Computed values

We ran PBEsol+DMFT on the (110) surface of VCo3Ga2 in P4/mmm (5.7 Å film) and found that its electronic specific heat coefficient C_el/T is 43.608 mJ/(mol K²). We ran r2SCAN on Ca2HfPt7As3 in I-4m2, no. 119 and found that its E above hull is 5 meV atom⁻¹, its energy of cohesion is 5.52 eV/atom, its electronic density of states at the Fermi level N(E_F) is 0.29 per eV per atom, its Sommerfeld constant without mass enhancement is 9.0 mJ/(mol K²), its mass density is 12.81 g/cm3 and its formation enthalpy with spin-orbit coupling is -0.961 eV/atom.